Simulation summary

Within GGA-PBEsol, tetragonal Ga<sub>2</sub>Ni<sub>2</sub>Ir<sub>2</sub>FeHf (space group P-4m2) is found to have a volume of the conventional unit cell of 107.5 Å³ and a number of formula units Z of 1. Within r²SCAN, monoclinic C<sub>12</sub>H<sub>30</sub>I<sub>4</sub>N<sub>2</sub> (space group C2/m) is found to have a volume of the conventional unit cell (96 atoms) of 1161 Å³ and a volume per atom of 12.10 Å³. Within GFN1-xTB (tight binding), Ga3AlP3As (space group Amm2) is found to have a volume of the conventional unit cell of 358.7 Å³ and a number of formula units Z of 2. Within GGA-PBE, monoclinic In<sub>2</sub>GeHfO<sub>7</sub> (space group Cm) is found to have a volume of the conventional unit cell of 324.6 Å³, a number of atoms in the cell of 22 and a volume per atom of 14.75 Å³. Li2TaSbO6 (space group R3) was studied in MACE-MPA-0 (machine-learned potential), where its volume of the conventional unit cell (hexagonal axes, Z = 3) equals 325.2 Å³ and its volume per atom equals 10.84 Å³. tetragonal VTiO<sub>4</sub> (space group P-42<sub>1</sub>m) was studied in GGA-PBEsol, where its volume of the conventional unit cell equals 119.8 Å³, its number of formula units Z equals 2 and its volume per atom equals 9.980 Å³. Within r²SCAN, monoclinic Sn<sub>2</sub>Zn<sub>2</sub>Rb<sub>3</sub>Cs (space group Pm) is found to have a volume of the conventional unit cell of 326.2 Å³ and a number of formula units Z of 1. tetragonal ZrSiO<sub>4</sub> (space group P-42<sub>1</sub>m) was studied in GGA-PBE, where its volume of the conventional unit cell (Z = 2) equals 125.3 Å³. B27-TiB was studied in r²SCAN, where its volume of the conventional unit cell (8 atoms) equals 84.72 Å³. CaMgPd5 (space group I-4m2) was studied in r²SCAN, where its volume of the conventional unit cell (14 atoms) equals 240.2 Å³ and its volume per atom equals 17.16 Å³. Within SevenNet-0+D3(BJ) (machine-learned potential), monoclinic Hf<sub>2</sub>H<sub>4</sub>Se<sub>3</sub>S (space group Cm) (remark: doubtful: it relaxed to a cell whose proportions differ from the given one's by over 8%) is found to have a volume of the conventional unit cell (20 atoms) of 345.5 Å³. Within DFT-LDA, cubic PbSc<sub>3</sub>C (space group Pm-3m) is found to have a volume of the conventional unit cell of 88.65 Å³ and a number of atoms in the cell of 5. monoclinic TiSi<sub>2</sub>O<sub>6</sub> (space group C2/c) was studied in GGA-PBEsol, where its volume of the conventional unit cell (Z = 4) equals 422.3 Å³ and its volume per atom equals 11.73 Å³. tetragonal ThOTe (space group P4/nmm) was studied in DFT-LDA, where its volume of the conventional unit cell (6 atoms) equals 123.7 Å³. Within rMS-RPBEl, In3SbTe2 (space group P-3m1) is found to have a volume of the conventional unit cell of 176.5 Å³, a number of atoms in the cell of 6 and a volume per atom of 29.41 Å³. rhombohedral KNO<sub>3</sub> (space group R32) was studied in DFT-LDA, where its volume of the conventional unit cell (hexagonal axes) equals 234.7 Å³ and its number of formula units Z equals 3.